DFT results

Calculations on BiPtMg (space group F-43m) with r²SCAN yield a plasma energy of 5.95 eV, a Fermi velocity vF (rms) of 9.09 ×10⁵ m/s and an interconnect figure of merit ρλ of 13.1 ×10⁻¹⁶ Ω m². With r²SCAN+rVV10 with HSE06 band edges, we obtain for interstitial Se in MgZnSe2 (space group Pmn21) a charge-state transition level (0/+1) referenced to the VBM of 0.46 eV, a charge-state transition level (0/+1) under the CBM of 2.52 eV, a charge-state transition level (−1/0) referenced to the VBM of 2.88 eV and a charge-state transition level (−1/0) under the CBM of 0.10 eV. Calculations on InIr3B2 (space group Pmma) with r²SCAN yield a dNN(Ir–B) of 2.11 angstrom and an In–In nearest-neighbor distance of 2.85 angstrom. Calculations on TaNbCSe2 (space group P3m1) with r²SCAN+rVV10 yield a volume-normalized absorption cross section of a small nanosphere in water (400–700 nm) of 13 μm²/μm³ and a volume-normalized absorption cross section of a small nanosphere in water (700–1350 nm) of 6.2 μm²/μm³. Calculations on the (10-14) surface of La2SbTe (space group R-3m) with RPBE yield a DFT-RPBE adsorption energy E_ads of N of 0.22 eV. With PBEsol, we obtain for IrSb (space group P63/mmc) (compare: mixture) a V_PBEsol of 19.30 A^3/atom and a PBEsol formation energy of -0.171 eV/atom. With r²SCAN+rVV10, we obtain for Tm3Sb (space group P42/n) (remark: metallic, and in good metals electrons carry most of the heat) a Pugh's ratio B/G of 1.86, a P-wave velocity VP of 3.47 km s⁻¹, a vt of 1.94 km s⁻¹, a Debye velocity of 2.16 km s⁻¹, a ΘD of 213 K and a glass limit of κ_lat of 0.45 W/m-K. Calculations on Be15ZnO16 (space group P-4m2) with HSE06 yield a computed energy band gap of 4.02 eV.